Calculated properties

Calculations on Al4ZnAs4Se (R3m, #160) with DFT-r2SCAN yield a maximum phonon frequency of 397 cm-1, a highest longitudinal-optic mode frequency at the Brillouin zone centre of 397 cm-1, an average phonon frequency of 223 cm-1, a Debye temperature from the mean lattice vibrational frequency of 427 K, a largest gap in the vibrational density of states (VDOS) of 68 cm-1 and a zero-point energy of 41.4 meV atom⁻¹. Calculations on PdNiCu4 (P4/mmm) with DFT-PBEsol (remark: doubtful) yield a c-axis resistivity scaling figure of merit (ρ0λ) of 9.902 10⁻¹⁶ Ω m². Calculations on Mn3Nb2Ti (P4/mmm, #123) with PBEsol+SOC yield a net magnetic moment μ of 0.06 μ_B/atom. Calculations on CuPd6Ti2 (Fmmm, #69) with DFT-r2SCAN yield an average interband contribution to Im(ε) in the 800–2500 nm range of 42. With DFT-r2SCAN, we obtain for a (310)-oriented Na2Mg2AlP3O12 surface (C2, #5) a specific surface energy of 0.73 J/m^2. Calculations on TaRb3Br2F6 (C2/m, #12) with DFT-HSE06 yield a calculated band gap of 4.46 eV. Calculations on Sr3AlAs3 (Pnma) with DFT-HSE06 yield a calculated direct gap Eg^dir of 1.20 eV and a calculated band-gap energy (incl. SOC) of 1.15 eV. Calculations on LaTe on β-Ga2O3(001) with r²SCAN with HSE06 band edges (remark: this method failed its lab check) yield a Schottky barrier Φn of -0.07 eV and a Schottky barrier Φp of 4.26 eV. With r²SCAN with HSE06 band edges, we obtain for titanium replacing niobium in NbMg2LaN4 (Pmn21, #31) a PL FWHM (300 K, electron capture, initial charge 0) of 0.38 eV. Calculations on TlSO3Cl (R-3m) with DFT-r2SCAN yield a magnitude of CQ(Cl) of 55.1 MHz, a highest nuclear quadrupole resonance frequency of chlorine of 27.5 MHz, a principal component of the electric field gradient at the oxygen site of 12.5 ×10²¹ V/m², an EFG asymmetry parameter η at the O site of 0.38, a magnitude of CQ(O) of 7.76 MHz and a highest nuclear quadrupole resonance frequency of oxygen of 2.27 MHz. With DFT-r2SCAN, we obtain for Ga3ZnHf2 (Cmmm, #65) a magnitude of CQ(Zn) of 13.5 MHz and a highest nuclear quadrupole resonance frequency of zinc of 4.03 MHz. With DFT-r2SCAN, we obtain for V4SiC2S (P-6m2, #187) a V 3d PDOS per atom integrated over occupied states of 3.9, a DOS-weighted average of E − EF over occupied V 3d states of -3.10 eV, a Si 3p PDOS per atom integrated over occupied states of 2.9, a DOS-weighted average of E − EF over occupied Si 3p states of -3.75 eV, a C 2p PDOS per atom integrated over occupied states of 3.3 and a DOS-weighted average of E − EF over occupied C 2p states of -4.74 eV.